DFT results

Calculations on CaY2Pt2Au [I4mm, no. 107] with LDA yield a formation energy of -1.03 eV per atom.

Calculations on a (100)-oriented surface of BiF5 [I4/m, no. 87] (terminated by F over F, from the bulk band edges) with r2SCAN+rVV10 yield a surface ionization energy of 11.03 eV.

Calculations on KH2SI [Pmma, no. 51] with r2SCAN+rVV10 yield a quadrupole coupling size (H) of 0.136 MHz, a highest NQR line (H) of 0.107 MHz, a field gradient Vzz (S) of -20.3 ×10²¹ V/m², a field gradient's asymmetry (S) of 0.67, a quadrupole coupling size (S) of 34.0 MHz and a highest NQR line (S) of 18.2 MHz.

Calculations on a (010)-oriented surface of NiPS [P2_1/c, no. 14] (10.9 Å thick film) with MACE-MPA-0 (machine-learned potential) yield a surface energy of 0.47 J/m².